[r2SCAN+rVV10] C16H22N10O10 (P-1, triclinic): volume of the conventional unit cell = 512.7 Å³, number of formula units Z = 1
[r2SCAN meta-GGA] Ca2YbTl2H2 (I4/mmm, tetragonal): unit cell volume (14 atoms) = 301.8 Å³
[r2SCAN meta-GGA] Gd2Cu2AlGa5 (Amm2, orthorhombic): unit-cell volume = 357.4 Å³, number of formula units Z = 2
[DFT (PBE)] tungsten trisulfide (Cmcm, orthorhombic): unit cell volume = 695.1 Å³, number of formula units Z = 4
[r2SCAN meta-GGA] Li2Pt3 (P6_3/mmc, hexagonal): unit cell volume (10 atoms) = 140.5 Å³
[r2SCAN meta-GGA] NbTcN (P4/mmm, tetragonal): cell volume V = 108.7 Å³, number of formula units Z = 3
[DFT (PBE)] PbRe2O6 (R-3m, rhombohedral): unit cell volume (hexagonal axes) = 1103 Å³, number of atoms in the cell = 81, volume per atom = 13.62 Å³
[r2SCAN meta-GGA] Ta2Nb3VN6 (P3): unit cell volume = 133.2 Å³, number of atoms in the cell = 12
[r2SCAN meta-GGA] TiFeNiAl (F-43m, cubic): volume of the conventional unit cell = 199.0 Å³, number of atoms in the cell = 16, volume per atom = 12.44 Å³
[PET-OMat-S (machine-learned potential)] In4P2AsSb (I-42m, tetragonal): unit cell volume = 947.3 Å³, number of formula units Z = 4
[SevenNet-l3i5 (machine-learned potential)] MgMnSe2 (P-4m2, tetragonal): unit cell volume = 106.3 Å³, number of atoms in the cell = 4, volume per atom = 26.56 Å³
[DFT-LDA] HfVTaN3 (P3m1, trigonal): cell volume V (Z = 1) = 59.63 Å³
[PET-OMat-S (machine-learned potential)] Ti2PtAu (P4/mmm, tetragonal): cell volume = 64.89 Å³, number of atoms in the cell = 4
[PET-OMAD-S+D3(BJ) (machine-learned potential)] In6TeS2Se3 (Cm): volume of the unit cell (24 atoms) = 658.6 Å³
[r2SCAN+rVV10] ScVWO7 (P2_13, cubic): cell volume = 714.4 Å³, number of formula units Z = 4
[r2SCAN+rVV10] Ba2Ca(BO3)2 (C2/m, monoclinic): unit cell volume = 299.4 Å³, number of atoms in the cell = 22
[DFT (PBEsol)] Sr5Sn3 (I4/mcm, tetragonal): cell volume V = 1166 Å³, number of atoms in the cell = 32, volume per atom = 36.45 Å³
[r2SCAN meta-GGA] RbLiCdF6 (P312): cell volume V (Z = 1) = 151.9 Å³
[r2SCAN meta-GGA] KAuPo (P6_3/mmc, hexagonal): volume of the unit cell (Z = 2) = 202.5 Å³, volume per atom = 33.75 Å³
[ADP (force field)] α-Zr (P63/mmc): cell volume V = 46.30 Å³, number of atoms in the cell = 2
[SCAN] rocksalt cerium monotelluride (remark: doubtful: the cell isn't fully relaxed): cell volume V (8 atoms) = 253.0 Å³, volume per atom = 31.62 Å³
[MACE-MPA-0 (machine-learned potential)] Ru2Pt2GeSi3 (Pm, monoclinic): volume of the unit cell = 119.2 Å³, number of atoms in the cell = 8
[MACE-MPA-0 (machine-learned potential)] CsTiSSe (Pmm2, orthorhombic): cell volume V (4 atoms) = 138.6 Å³
[r2SCAN+rVV10] Be2(NO3)3F (C2): unit cell volume (30 atoms) = 477.0 Å³, volume per atom = 15.90 Å³